First-principles data

## ZnSrBaP2 (Cmc2_1)
DFT-r2SCAN results
hole mass (harmonic mean over directions): 0.377 m_e

## Hg2SiS4 (I-42m)
r²SCAN-L results
hole mass (harmonic mean over directions): 0.733 m_e

## SrSiF6 (R-3)
DFT-r2SCAN results
remark: doubtful
hole mass (harmonic mean over directions): 8.121 m_e

## B4P2AsSb (Pmm2)
LMBJ results
remark: doubtful
hole mass (harmonic mean over directions): 0.301 m_e

## SnHgLi2SSe3 (Cm)
optB88-vdW results
hole mass (harmonic mean over directions): 0.379 m_e

## Cd2La2CuAgP4 (Cm)
r²SCAN+rVV10 results
hole mass (harmonic mean over directions): 0.299 m_e

## LiBSe2 (I-42d), -1.5% uniaxial strain along [001], other dimensions held
DFT (LDA) results
hole mass (harmonic mean over directions): 0.353 m_e
median energy of the optical transitions: 5.837 eV
energy relative to the unstrained cell: 0.992 meV/atom
uniaxial stress, positive in tension: -1.065 GPa

## C5H13Cl3N2Zn (P21), at 4 GPa
rVV10 results
hole mass (harmonic mean over directions): 2.640 m_e

## SnMgPbSe3 (Imm2)
DFT-HSE06 results
remark: doubtful
hole mass (harmonic mean over directions): 0.293 m_e

## CuBa2LiO4 (P4/mmm)
DFT-r2SCAN results
remark: doubtful
hole mass (harmonic mean over directions): 1.170 m_e

## C5FeO5 (C2/c), +2% biaxial strain in the (001) plane, other dimensions held
rVV10 results
remark: doubtful
hole mass (harmonic mean over directions): 6.700 m_e

## Hf3Se2S3Te (P1)
r²SCAN+D3(BJ) results
hole mass (harmonic mean over directions): 0.324 m_e
highest zone-centre vibration of the computed cell: 307.6 cm⁻¹
energy of mixing from Hf3Se5Te and Hf3S5Te in the R3 structure: -0.033 meV/atom

## SnRb2Cl6 (P-3m1)
DFT-r2SCAN results
remark: doubtful
hole mass (harmonic mean over directions): 1.738 m_e

## YHBrI (P-3m1), sheet, 2 layers
r²SCAN+D3(BJ) results
hole mass (harmonic mean over directions): 1.042 m_e

## ferroelectric TaLiO3
TASK results
remark: doubtful
hole mass (harmonic mean over directions): 3.476 m_e

## Sc4GeO8 (C2/m)
DFT-r2SCAN results
remark: doubtful
hole mass (harmonic mean over directions): 6.701 m_e

## PtSeO4 (Cmcm), at 2.5 GPa
DFT (LDA) results
hole mass (harmonic mean over directions): 1.766 m_e

## VTaLa2O8 (I-4m2)
DFT-r2SCAN results
remark: doubtful
hole mass (harmonic mean over directions): 1.748 m_e

## CaO4Br2 (Ccce)
PBEsol+D3(BJ) results
remark: doubtful: it relaxed to a cell whose proportions differ from the given one's by over 8%
hole mass (harmonic mean over directions): 1.941 m_e
shear modulus (Hill average): 27.48 GPa
Young's modulus (Hill average): 68.68 GPa
Poisson's ratio (Hill average): 0.250

## AlIn2Sc2N5 (R3m)
DFT-r2SCAN results
remark: doubtful
hole mass (harmonic mean over directions): 0.575 m_e

## Bi2SrBaO2Te3 (Cm)
DFT-r2SCAN results
remark: doubtful
hole mass (harmonic mean over directions): 0.302 m_e

## Zn2Cd4STe5 (P3m1)
AM05 results
remark: doubtful: the gap is so narrow that the bands may be inverted
hole mass (harmonic mean over directions): 0.158 m_e

## Ag2Sr2AsPO8 (Amm2)
WC results
hole mass (harmonic mean over directions): 1.637 m_e
energy of mixing from SrAgAsO4 and SrAgPO4 in the Cmcm structure: 5.251 meV/atom

## Pb2Rb2S3 (C2/m)
DFT-PBEsol results
hole mass (harmonic mean over directions): 0.533 m_e
shear modulus (Hill average): 6.93 GPa
Young's modulus (Hill average): 18.01 GPa
highest zone-centre vibration of the computed cell: 247.6 cm⁻¹
Poisson's ratio (Hill average): 0.299
longitudinal speed of sound in a polycrystal: 2.240 km/s

## AuAgCs2Cl6 (I4/mmm)
OFR2 results
hole mass (harmonic mean over directions): 0.512 m_e

## Ca2H2BrI (P4mm)
PBEsol+D3(BJ) results
remark: doubtful: it relaxed to a cell whose proportions differ from the given one's by over 8%
hole mass (harmonic mean over directions): 0.648 m_e
shear modulus (Hill average): 27.46 GPa
Young's modulus (Hill average): 67.25 GPa
elastic constant C11: 95.10 GPa
elastic constant C12: 22.08 GPa

## BiBa2SbO2Te3 (Cm)
DFT-r2SCAN results
hole mass (harmonic mean over directions): 0.295 m_e

## C4H10Cl2N10Zn (C2/c), at 16 GPa
DFT-r2SCAN results
hole mass (harmonic mean over directions): 2.264 m_e

## SnBeBaO4 (Cm)
DFT-PBEsol results
hole mass (harmonic mean over directions): 2.661 m_e

## Bi2Sr3 (R-3c)
PBEsol+SOC results
remark: doubtful: the gap is so narrow that the bands may be inverted
hole mass (harmonic mean over directions): 0.118 m_e

## Lu4CaSrO8 (Amm2)
DFT-r2SCAN results
hole mass (harmonic mean over directions): 1.426 m_e

## BiInKCs (R3m), at 0.5 GPa
DFT-r2SCAN results
hole mass (harmonic mean over directions): 0.654 m_e